Simulation summary

With r²SCAN, we obtain for orthorhombic Y2RuIrGe2 [Pmc21] a shortest Ru–Ge distance of 2.51 Å, a shortest Ir–Ge distance of 2.54 Å, a shortest Y–Ru distance of 2.96 Å and a shortest Y–Ir distance of 2.98 Å.
With r²SCAN, we obtain for MnRu6Si5 [Cmmm] a shortest Ru–Si distance of 2.48 Å and a shortest Mn–Ru distance of 2.56 Å.
Calculations on orthorhombic La2Pd2Ge [Immm] with r²SCAN yield a first-neighbor distance r(Pd–Pd) of 2.74 Å, a shortest Pd–Ge distance of 2.77 Å and a shortest La–Pd distance of 2.95 Å.
Calculations on monoclinic Cu3TeS2 [C2/m] with r²SCAN yield a shortest Cu–S distance of 2.22 Å and a shortest Cu–Te distance of 2.57 Å.
With r²SCAN, we obtain for orthorhombic Ca3Sn2O7 [Cmcm] a shortest Sn–O distance of 2.04 Å and a shortest Ca–O distance of 2.22 Å.
Calculations on orthorhombic NbV14W [Cmmm] with r²SCAN yield a first-neighbor distance r(V–V) of 2.55 Å, a shortest Nb–V distance of 2.65 Å and a shortest V–W distance of 2.65 Å.
With r²SCAN, we obtain for HfTiZn3 [Cmcm] a first-neighbor distance r(Zn–Zn) of 2.44 Å, a shortest Ti–Zn distance of 2.66 Å and a shortest Hf–Zn distance of 2.87 Å.
With r²SCAN, we obtain for tetragonal YScRu [I4mm] a shortest Sc–Ru distance of 2.74 Å and a shortest Y–Ru distance of 2.92 Å.
With r²SCAN, we obtain for tetragonal WMnPt6 [P4/mmm] a first-neighbor distance r(Pt–Pt) of 2.74 Å, a shortest W–Pt distance of 2.74 Å and a shortest Mn–Pt distance of 2.78 Å.
Calculations on orthorhombic Fe2RuSi [Pmmm] with r²SCAN yield a first-neighbor distance r(Fe–Fe) of 2.46 Å and a shortest Ru–Si distance of 2.46 Å.
With r²SCAN, we obtain for orthorhombic PtCu5Ga2 [Pbam] a first-neighbor distance r(Cu–Cu) of 2.54 Å, a shortest Cu–Ga distance of 2.56 Å and a shortest Pt–Ga distance of 2.59 Å.
With r2SCAN+rVV10, we obtain for triclinic AmI4 [P-1] a first-neighbor distance r(I–I) of 2.83 Å and a shortest Am–I distance of 3.09 Å.